{"compound": "La2 Nd1 O4 Pr1 Se3", "space_group": "Amm2", "method": "r²SCAN", "energy separation between the two highest valence bands [eV]": 0.00}
{"compound": "N4 Si2 Sr1 Zn1", "space_group": "I-4", "system": "same cell size and shape as CaZnSi2N4", "method": "HSE12s", "theoretical Eg (direct) [eV]": 4.001}
{"compound": "NaLiPuBr6", "space_group": "P-31c", "method": "HSE06", "theoretical Eg (direct) [eV]": 1.98}
{"compound": "C8H22I4N2Pb", "space_group": "P2_1/c", "method": "r2SCAN+rVV10 shifted to the HSE06 gap", "index of refraction for 589 nm light polarized perpendicular to the bc-plane": 1.99, "b-axis refractive index at 589 nm": 2.05, "refractive index along the c axis at 589 nm": 2.07}
{"compound": "Ag2 Ba1 Ge1 S2 Se2", "space_group": "Fmm2", "method": "r2SCAN+rVV10 shifted to the HSE06 gap", "real part of the refractive index for E ∥ a at 589 nm": 2.80, "b-axis refractive index at 589 nm": 2.87, "refractive index along the c axis at 589 nm": 2.58}
{"compound": "Ca3Al2Te6", "space_group": "R3", "system": "-3% biaxial strain in the (0001) plane, other dimensions held", "method": "PBEsol", "strain energy [meV atom⁻¹]": 11.98, "average in-plane normal stress (+ tensile, − compressive) [GPa]": -1.879}
{"compound": "Ag1 La2 Mg4 Pd1", "space_group": "Amm2", "method": "r²SCAN", "remark": "metallic, and in good metals electrons carry most of the heat", "bulk-to-shear modulus ratio": 2.09, "longitudinal sound velocity [km/s]": 4.12, "sound velocity vT (shear mode) [km/s]": 2.23, "vm [km/s]": 2.49, "θD [K]": 255, "lower limit of lattice thermal conductivity [W/mK]": 0.56}
{"compound": "Co3 Cr1 Ni4", "space_group": "I4/mmm", "method": "r2SCAN+SOC", "magnetic polarization J (spin only) [T]": 1.28}
{"compound": "Cs4 O12 Pb1 U3", "space_group": "Im-3m", "method": "r²SCAN", "formation energy relative to the convex hull [meV atom⁻¹]": 15, "cohesion energy [eV/atom]": 5.58, "D_calc [g/cm^3]": 7.71, "formation enthalpy with spin-orbit coupling [eV/atom]": -2.790}
{"compound": "Na2 Se3 Sn2(100)", "space_group": "P2_1/c", "method": "r2SCAN+rVV10", "specific surface energy [J/m²]": 0.3}
{"compound": "K1 Ni1 S4 U2", "space_group": "Cmcm", "method": "r²SCAN", "mean atomic volume [Å³/atom]": 23}
{"compound": "Tl2HfCl4Br2", "space_group": "C2/m", "method": "LDA", "remark": "doubtful: it includes the strain energy of another functional's geometry", "formation energy from the elements [eV/atom]": -1.5}
{"compound": "InAlSe2", "space_group": "I-42d", "system": "at 2 GPa", "method": "PBEsol0", "theoretical bandgap [eV]": 2.2}
{"compound": "S3 Se1 Sn2", "space_group": "Pm", "method": "r2SCAN and r2SCAN+rVV10", "high-frequency dielectric constant": 7.27, "ε_ion": 6.69, "index of refraction": 2.70, "Δn": 0.470, "normal-incidence reflectivity from ε∞": 0.211, "electronic part of the polarisability (αel) [Å³ per formula unit]": 23.2}
{"compound": "junction between AlAs0.3125Sb0.6875 and In0.125Al0.875As, strained to InP (001)", "method": "HSE06+SOC", "ΔEc (second layer relative to the first layer) [eV]": -0.204, "ΔEv (first layer relative to the second layer) [eV]": 0.559, "theoretical band gap of the first layer [eV]": 1.324, "theoretical band gap of the second layer [eV]": 1.679}
{"compound": "MoS2(0001) [R3m] on top of AlNbO4(001) [C2/m]", "method": "r2SCAN+rVV10", "work of separation (WoS) [J/m²]": 0.40, "shortest interfacial contact distance [angstrom]": 3.09, "interface dipole [eV]": -0.12}
{"compound": "ordered Ba0.5Ca0.5P2O6", "space_group": "P2_1/c", "system": "T = 300 K", "method": "r²SCAN", "frequency at 90% cumulative lattice thermal conductivity for 100 nm grains [1/cm]": 471}
{"compound": "Cu1 Hf1 Nb1 Ta1", "space_group": "F-43m", "system": "same cell size and shape as HfTaNbIr", "method": "PBEsol", "total EPC strength λ": 0.468, "electron mean free path (EMFP) at room temperature [nm]": 4.168}
{"compound": "RhPd7", "space_group": "Fm-3m", "system": "neutral Pd vacancy (next to 12 Pd), 32-atom cell", "method": "HSE03", "DOS within ~0.4 eV of EF [states/eV per atom]": 1.262}
{"compound": "a-Sb–Se–S (26 at.% Sb, 37 at.% Se and 37 at.% S)", "method": "r2SCAN+rVV10", "remark": "a learned potential made the glass", "vibrational specific heat (harmonic, T = 100 K) [J g⁻¹ K⁻¹]": 0.230, "vibrational specific heat (harmonic, T = 150 K) [J g⁻¹ K⁻¹]": 0.275, "vibrational specific heat (harmonic, T = 200 K) [J g⁻¹ K⁻¹]": 0.299, "vibrational specific heat (harmonic, T = 250 K) [J g⁻¹ K⁻¹]": 0.313, "vibrational specific heat (harmonic, T = 300 K) [J g⁻¹ K⁻¹]": 0.321, "vibrational specific heat (harmonic, T = 400 K) [J g⁻¹ K⁻¹]": 0.330}
{"compound": "1L-BiClTe/1L-SnS2", "method": "r2SCAN+rVV10", "binding energy per unit area [meV Å⁻²]": 11.67, "d_int [angstrom]": 3.594, "interface dipole [eV]": -0.045}
{"compound": "α-sodium tetrahydroaluminate(001)", "system": "terminated by 2 H, with NaAl beneath", "method": "r²SCAN", "mean in-plane tensile surface stress [N/m]": 0.4}
{"compound": "Cd5HgZn2Te8", "space_group": "P3m1", "method": "PET-OMAD-S (machine-learned potential)", "VRH shear modulus G [GPa]": 14.91, "Hill Young's modulus EH [GPa]": 39.95, "elastic stiffness coefficient c11 [GPa]": 61.45, "elastic stiffness coefficient c12 [GPa]": 34.62, "elastic stiffness coefficient c13 [GPa]": 26.18, "elastic stiffness coefficient c33 [GPa]": 78.76}
{"compound": "Fe2 Ge3 Sc3", "space_group": "Cmcm", "method": "r²SCAN", "scandium 3d density of states at the Fermi energy per eV per scandium atom": 0.44, "iron 3d density of states at the Fermi energy per eV per iron atom": 0.77, "germanium 4s density of states at the Fermi energy per eV per germanium atom": 0.010, "germanium 4p density of states at the Fermi energy per eV per germanium atom": 0.086}